{"compound": "HfSn2GeO8", "space_group": "P2/m", "method": "r²SCAN", "cell volume V [Å³]": 138.0, "number of atoms in the cell": 12}
{"compound": "SnGeSeTe", "space_group": "P2₁/m", "method": "rVV10", "cell volume V [Å³]": 238.7, "number of atoms in the cell": 8}
{"compound": "HgIn₄As₄Se", "space_group": "R3m", "method": "GGA-PBEsol", "cell volume V (hexagonal axes, 30 atoms) [Å³]": 849.9}
{"compound": "zincblende boron nitride", "method": "LDA", "cell volume V (8 atoms) [Å³]": 45.95}
{"compound": "thallium titanyl phosphate", "space_group": "Pna2₁", "method": "r2SCAN+rVV10", "cell volume V [Å³]": 877.4, "number of formula units Z": 8, "volume per atom [Å³]": 13.71}
{"compound": "Sr2MgAg", "space_group": "P4/mmm", "method": "r²SCAN", "cell volume V [Å³]": 132.3, "number of formula units Z": 1}
{"compound": "BiAlSb₂S₆", "space_group": "R3m", "method": "r2SCAN+D3(BJ)", "cell volume V (hexagonal axes, Z = 3) [Å³]": 693.4}
{"compound": "4H-Ge", "space_group": "P63/mmc", "method": "Tersoff (force field)", "cell volume V [Å³]": 181.0, "number of atoms in the cell": 8}
{"compound": "Pt₄Au₂InGa", "space_group": "P4/mmm", "method": "PET-MAD-S 1.6 (machine-learned potential)", "cell volume V [Å³]": 260.6, "number of formula units Z": 2}
{"compound": "β-NbPt₃", "method": "r²SCAN", "cell volume V [Å³]": 250.4, "number of formula units Z": 4}
{"compound": "CrFBr₂", "space_group": "Immm", "method": "rev-vdW-DF2", "cell volume V (Z = 2) [Å³]": 171.9}
{"compound": "GeSi3", "space_group": "R3", "method": "GGA-PBE", "cell volume V (hexagonal axes) [Å³]": 761.4, "number of formula units Z": 9}
{"compound": "Au4Ag3Al", "space_group": "P4/mmm", "method": "EAM (force field)", "remark": "doubtful: it relaxed to a cell whose proportions differ from the given one's by over 8%", "cell volume V (8 atoms) [Å³]": 134.2}
{"compound": "NiCuIn", "space_group": "P3m1", "method": "PET-OMat-S (machine-learned potential)", "cell volume V [Å³]": 43.87, "number of formula units Z": 1, "volume per atom [Å³]": 14.62}
{"compound": "Sc₂Zr₇N₁₀", "space_group": "R3̄m", "method": "r²SCAN", "cell volume V (hexagonal axes, 57 atoms) [Å³]": 692.0}
{"compound": "Zr₄O₄Te₃S", "space_group": "R3", "method": "GGA-PBE", "cell volume V (hexagonal axes, 36 atoms) [Å³]": 652.0}